First-principles data

[r²SCAN] triclinic MgCdC₂O₆ (space group P1̄, #2): magnetic moment = 0.00 μB/atom